Calculated properties

compound, symmetry, theory, result
Na2LiCaCl5, "Cmc21, #36", r2SCAN+rVV10, me* (DOS) 0.45 m_e; effective DOS Nc (T = 300 K) 7.5e+18 cm⁻³; CB1–CB2 separation 0.19 eV; mh 2.7 m_e; valence-band density-of-states effective mass 2.5 m_e; hole effective density of states (Nv) at room temperature 1e+20 cm⁻³
Al4(PO4)3(OH)3, C2/c, r2SCAN, me* (DOS) 0.48 m_e; effective DOS Nc (T = 300 K) 8.2e+18 cm⁻³; CB1–CB2 separation 1.89 eV; mh 6.5 m_e; valence-band density-of-states effective mass 11 m_e; hole effective density of states (Nv) at room temperature 9.4e+20 cm⁻³
anatase-type zirconia, -, r2SCAN, me* (DOS) 0.82 m_e; effective DOS Nc (T = 300 K) 1.8e+19 cm⁻³; CB1–CB2 separation 0.85 eV; mh 2.2 m_e; valence-band density-of-states effective mass 6.6 m_e; hole effective density of states (Nv) at room temperature 4.3e+20 cm⁻³
NdEuCuS3, "Pnma, #62", r2SCAN, me* (DOS) 1.9 m_e; effective DOS Nc (T = 300 K) 6.5e+19 cm⁻³; separation between the lowest conduction band and the next one of the same spin 0.07 eV; valence-band density-of-states effective mass 34 m_e; hole effective density of states (Nv) at room temperature 4.9e+21 cm⁻³; ΔE to next VB (same spin) 0.00 eV
barium hexafluorogermanate (BaGeF6), "R-3, #148", r2SCAN, me* (DOS) 0.62 m_e; effective DOS Nc (T = 300 K) 1.2e+19 cm⁻³; CB1–CB2 separation 3.17 eV; mh 5.9 m_e; valence-band density-of-states effective mass 6.2 m_e; hole effective density of states (Nv) at room temperature 3.8e+20 cm⁻³
KLiCdSe2, "P3m1, #156", r2SCAN+rVV10, me* (DOS) 0.20 m_e; effective DOS Nc (T = 300 K) 2.2e+18 cm⁻³; CB1–CB2 separation 2.68 eV; mh 1.3 m_e; valence-band density-of-states effective mass 2.4 m_e; hole effective density of states (Nv) at room temperature 9.1e+19 cm⁻³